Computed values

Compound & Symmetry & Theory & Result \\
\hline
ZnBeB & F$\bar{4}$3m & HISS & volume of the unit cell (12 atoms) 121.0 Å³ \\
In$_5$NAs$_3$Sb & Cm & PET-OMAD-S (machine-learned potential) & conventional cell volume (20 atoms) 524.2 Å³ \\
Sr$_3$BaSb$_2$O & I4mm & MACE-MPA-0 (machine-learned potential) & volume of the unit cell (14 atoms) 450.0 Å³ \\
HgPb$_2$Te$_3$ & P$\bar{3}$m1 & GGA-PBEsol & cell volume V 187.5 Å³; number of formula units Z 1; volume per atom 31.25 Å³ \\
cubic Rb₂CaCdF₆ & #225 & GGA-PBEsol & volume of the unit cell 692.0 Å³; number of formula units Z 4; volume per atom 17.30 Å³ \\
AuPd$_4$ & Fmmm & EAM (force field) & unit cell volume (20 atoms) 303.4 Å³ \\
BaHfB$_2$O$_6$ & R$\bar{3}$c & r²SCAN & volume of the unit cell (hexagonal axes) 781.8 Å³; number of atoms in the cell 60 \\
Al$_4$Ir$_5$Hf & P4/mmm & SevenNet-0 (machine-learned potential) & unit cell volume (Z = 1) 143.7 Å³ \\
B$_2$AsP & I$\bar{4}$2d & HSEsol & conventional cell volume (Z = 4) 197.6 Å³ \\
Na2TaNbO6 & P4/m & LDA & unit cell volume 115.4 Å³; number of formula units Z 1; volume per atom 11.54 Å³ \\
SnAl$_2$Sr$_3$O$_9$ & P$\bar{3}$m1 & GGA-PBEsol & unit cell volume 176.0 Å³; number of formula units Z 1 \\
Na$_3$LiGa$_3$Ge$_3$O$_{13}$H & R3c & r²SCAN & unit cell volume (hexagonal axes, 144 atoms) 2177 Å³ \\
InCu$_2$ & I4/mmm & optB88-vdW & unit cell volume 91.74 Å³; number of atoms in the cell 6 \\
PbCa$_4$Po$_5$ & I4/mmm & r²SCAN+rVV10 & volume of the conventional unit cell (Z = 2) 697.0 Å³; volume per atom 34.85 Å³ \\
NbTa$_2$B$_6$ & P6/mmm & mBEEF & volume of the conventional unit cell 80.98 Å³; number of atoms in the cell 9 \\
MgCuAl & Imma & GAM & conventional cell volume (12 atoms) 190.1 Å³ \\